{"formula": "ScVP2O8", "sg": "C2/m", "xc": "HSE06", "calculated energy separation between the highest filled and lowest empty states [eV]": 3.392, "largest atomic spin magnetic moment [Bohr magnetons]": 1.638}
{"formula": "Ga3Fr2", "sg": "Fmmm", "case": "Sn-for-Ga substitution (SnGa) (5-fold site), site fraction 1/18", "xc": "mBEEF", "calculated energy separation between the highest filled and lowest empty states [eV]": 0.000}
{"formula": "BaSi2", "sg": "Pnma", "case": "Ir-for-Si substitution (IrSi) (site 2 of 3), site fraction 1/16", "xc": "PBEsol", "calculated energy separation between the highest filled and lowest empty states [eV]": 0.000}
{"formula": "tetragonal MoBaO4", "case": "Ag-for-Mo substitution (AgMo), site fraction 1/4", "xc": "PBEsol", "calculated energy separation between the highest filled and lowest empty states [eV]": 0.000}
{"formula": "Ga5In2Sb7", "sg": "P1", "case": "neutral Li interstitial defect (Li_i), cell size N_atoms = 28", "xc": "WC", "calculated energy separation between the highest filled and lowest empty states [eV]": 0.000}
{"formula": "PtSn2S2Se4", "sg": "P3m1", "case": "Bi-for-S substitution (BiS) (next to 3 Pt), site fraction 1/8", "xc": "r2SCAN+rVV10", "calculated energy separation between the highest filled and lowest empty states [eV]": 0.000}
{"formula": "Sc2Ba3Sb4", "sg": "C2/m", "case": "neutral missing Ba atom (VBa) (12-fold site), cell size N_atoms = 36", "xc": "r2SCAN+D3(BJ)", "calculated energy separation between the highest filled and lowest empty states [eV]": 0.000}
{"formula": "ZnGeN2", "sg": "R3m", "xc": "r2SCAN", "calculated energy separation between the highest filled and lowest empty states [eV]": 0.000}